DFT results

crystal & space group & functional & result \\
\hline
C$_{7}$H$_{5}$Br$_{2}$O$_{2}$Re & P2$_{1}$/m & r2SCAN+rVV10 & mean Re Bader volume 14.1 Å3; mean H Bader volume 5.9 Å3; mean C Bader volume 10.1 Å3; mean O Bader volume 20.1 Å3; mean Br Bader volume 35.9 Å3 \\
ScV$_{2}$Fe$_{9}$ & R-3m & r2SCAN & mean Sc Bader volume 10.9 Å3; mean V Bader volume 12.3 Å3; mean Fe Bader volume 13.8 Å3 \\
Cs$_{2}$CaCdBr$_{6}$ & P-3m1 & r2SCAN+rVV10 & mean Cs Bader volume 40.3 Å3; mean Ca Bader volume 13.1 Å3; mean Cd Bader volume 16.7 Å3; mean Br Bader volume 39.4 Å3 \\
HT-TbTiGe & - & r2SCAN & mean Tb Bader volume 19.3 Å3; mean Ti Bader volume 14.9 Å3; mean Ge Bader volume 29.5 Å3 \\
Zr$_{2}$Se & P4/nmm & r2SCAN & mean Zr Bader volume 19.8 Å3; mean Se Bader volume 25.3 Å3 \\
Ba$_{2}$Rh$_{3}$PdSn$_{4}$ & P-4m2 & r2SCAN & mean Ba Bader volume 25.4 Å3; mean Rh Bader volume 24.1 Å3; mean Pd Bader volume 22.2 Å3; mean Sn Bader volume 22.9 Å3 \\
Cs$_{3}$TlCe$_{2}$S$_{6}$ & C2/m & r2SCAN+rVV10 & mean Cs Bader volume 37.2 Å3; mean Tl Bader volume 30.8 Å3; mean Ce Bader volume 19.1 Å3; mean S Bader volume 32.5 Å3 \\
Nb$_{2}$P$_{4}$O$_{15}$ & P2$_{1}$ & r2SCAN & mean Nb Bader volume 9.5 Å3; mean P Bader volume 2.8 Å3; mean O Bader volume 16.8 Å3 \\